| compound | symmetry | functional | remark | result |
|---|---|---|---|---|
| Ba2ScTaO6 | P4/mmm | SevenNet-l3i5 (machine-learned potential) | - | volume of the unit cell 144.7 Å³; number of atoms in the cell 10 |
| YAsS | P21/m | r²SCAN | - | volume of the unit cell (6 atoms) 125.2 Å³ |
| HfSnO4 | Pnc2 | r²SCAN | - | volume of the unit cell 144.2 Å³; number of atoms in the cell 12; volume per atom 12.02 Å³ |
| CeRuSi | P4/nmm | MACE-MPA-0 (machine-learned potential) | - | volume of the unit cell 120.3 Å³; number of atoms in the cell 6 |
| Y2ZnGeO6 | R3 | optB86b-vdW | - | volume of the unit cell (hexagonal axes) 345.9 Å³; number of atoms in the cell 30 |
| Gd4Te7 | P-42m | r²SCAN | - | volume of the unit cell 340.8 Å³; number of formula units Z 1 |
| Ba2CaAu | Pmmn | GGA-PBEsol | - | volume of the unit cell (Z = 2) 333.5 Å³ |
| BaCaMg2Ni | P4/mmm | r²SCAN | - | volume of the unit cell 144.4 Å³; number of formula units Z 1 |
| Au2Pb2BiSb | P-4m2 | SCAN+rVV10 | - | volume of the unit cell (Z = 1) 162.2 Å³; volume per atom 27.03 Å³ |
| RbNa2Sc3S6 | Cm | rMS-RPBEl | - | volume of the unit cell 554.0 Å³; number of formula units Z 2 |
| CdCl2 | P-4m2 | PBE+D3(BJ) | - | volume of the unit cell 85.22 Å³; number of formula units Z 1 |
| TiAgPt2 | P4/mmm | GGA-PBEsol | - | volume of the unit cell 61.06 Å³; number of formula units Z 1 |
| Zr4W | I4/m | r2SCAN+SOC | - | volume of the unit cell (Z = 2) 216.3 Å³ |
| TiSiO4 | P2 | SevenNet-0+D3(BJ) (machine-learned potential) | - | volume of the unit cell (Z = 3) 284.1 Å³ |
| TaFeNiPt | Pmmm | r²SCAN | - | volume of the unit cell (4 atoms) 54.24 Å³; volume per atom 13.56 Å³ |
| BaFeMnP2 | I-4m2 | HSE06 | doubtful: this method may have relaxed the cell to another structure than the given one | volume of the unit cell 212.0 Å³; number of formula units Z 2 |
| Al2SbBi | I-42d | MACE-MPA-0 (machine-learned potential) | - | volume of the unit cell 503.0 Å³; number of atoms in the cell 16; volume per atom 31.44 Å³ |
| ZrIBr | Pnma | rev-vdW-DF2 | - | volume of the unit cell 344.0 Å³; number of formula units Z 4 |
| D03 Fe3Ga | Fm-3m | LDA | - | volume of the unit cell (16 atoms) 177.9 Å³ |
| Ti3SiC2 | P63/mmc | GGA-PBE | - | volume of the unit cell (Z = 2) 145.0 Å³; volume per atom 12.08 Å³ |
| Cs2MnS2 | Ibam | r²SCAN | - | volume of the unit cell 658.2 Å³; number of formula units Z 4; volume per atom 32.91 Å³ |
| Y2Al25N27 | F222 | r²SCAN | - | volume of the unit cell 2357 Å³; number of atoms in the cell 216 |
| Mn3Fe | Pm-3m | mBEEF | - | volume of the unit cell 40.19 Å³; number of formula units Z 1 |
| CdSiSbAs | I212121 | HSE06 | - | volume of the unit cell 431.6 Å³; number of formula units Z 4 |
| Pb3SeTe2 | P-3m1 | r²SCAN | - | volume of the unit cell 197.8 Å³; number of formula units Z 1; volume per atom 32.97 Å³ |
| BiIrSe | Pmn21 | r2SCAN+rVV10 | - | volume of the unit cell (6 atoms) 131.5 Å³ |
| Hf2SnPbO8 | C2 | r²SCAN | - | volume of the unit cell (24 atoms) 279.8 Å³ |
| CaRe2O8 | I-4 | r²SCAN | - | volume of the unit cell (Z = 2) 326.5 Å³ |
| Y3RuSn2 | Pnma | r²SCAN | - | volume of the unit cell 626.6 Å³; number of formula units Z 4 |
| MgRuO4 | I41/a | r²SCAN | - | volume of the unit cell 254.1 Å³; number of formula units Z 4; volume per atom 10.59 Å³ |
| HfNiCuIn | P-3m1 | r²SCAN | - | volume of the unit cell (8 atoms) 128.4 Å³ |
| NiAu2Ga | Pmmm | r²SCAN | - | volume of the unit cell (Z = 1) 60.77 Å³ |